| Crystal | Method | Valence band discontinuity ΔEv (positive if higher in TlBr) [eV] | Conduction band discontinuity ΔEc (positive if higher in TlBr) [eV] |
|---|---|---|---|
| Pm-3m TlBr(100) on Cmc21 Si2N2O(110), fit 2 | r2SCAN+rVV10 with HSE06 band edges | 1.57 | -3.23 |